{"compound": "ZrS₂", "space_group": "P-3m1", "measured": "static permittivity = 34.5 (CdI2 type, in the basal plane, 298 K, from oscillator fit to reflectance, infrared reflectance)", "method": "PBE+D3(BJ)", "static dielectric constant": 36.7}
{"compound": "Tl₂CdTe₄", "space_group": "I-4", "method": "PET-OMAD-S (machine-learned potential)", "bulk modulus [GPa]": 25}
{"compound": "VMg₂F₆", "space_group": "P4₂/mnm", "method": "r2SCAN+U", "calculated least direct gap [eV]": 2.86}
{"compound": "half-Heusler SnPtZr(110) surface", "system": "9.1 Å slab", "method": "PBE", "surface energy [J/m2]": 1.70}
{"compound": "NaH₃SSe", "space_group": "Pmc2₁", "method": "DD-RSH-CAM with spin-orbit coupling", "calculated band gap [eV]": 5.32}
{"compound": "zinc-blende BeS", "space_group": "F-43m", "method": "PBEsol", "calculated smallest direct gap [eV]": 5.538}
{"compound": "YRhSi", "space_group": "P4/nmm", "method": "r2SCAN+rVV10", "volume [Å³/atom]": 18.6}
{"compound": "CrScC₂", "space_group": "Pmmn", "method": "r²SCAN", "net magnetic moment [μB/atom]": 0.28}
{"compound": "Pt₂Sc", "space_group": "Fd-3m", "method": "PET-OMAD-S (machine-learned potential)", "bulk modulus [GPa]": 187}
{"compound": "ZnLi₄P₂", "space_group": "R3m", "method": "r²SCAN", "electronic permittivity by r2SCAN": 8.19}
{"compound": "MgFe2F6", "space_group": "C2/m", "method": "PBE", "volume [Å³/atom]": 11.7}
{"compound": "SnPtAuIn", "space_group": "P3m1", "method": "PBEsol", "remark": "without LO-TO splitting", "highest zone-center phonon frequency [cm-1]": 185}
{"compound": "FeCu₂AgBa₄O₈", "space_group": "P4₂/mmc", "method": "r2SCAN+U", "volume [Å³/atom]": 15.8}
{"compound": "CrKGeTe₃", "space_group": "P-31m", "method": "PBE", "density [g/cm³]": 4.60, "energy above competing phases [meV/atom]": 62, "cohesive energy [eV/atom]": 3.02, "states at Fermi level [per eV per atom]": 0.31}
{"compound": "Hf₅O₇F₆", "space_group": "Pmma", "method": "HSE06, of the electrons alone, at long wavelengths", "refractive index": 1.772, "birefringence": 0.241}
{"compound": "RbZr3C2O2", "space_group": "R-3m", "system": "wavelength: 633, thickness: 10", "method": "PBEsol", "least plasma energy over polarisations [eV]": 0.38, "width of the clear window above the lowest plasmon [eV]": 0.00, "reflectance at 633 nm [%]": 39, "plasmonic quality −ε1/ε2 at 633 nm": 0.04, "lightness L*": 55, "redness a*": 16}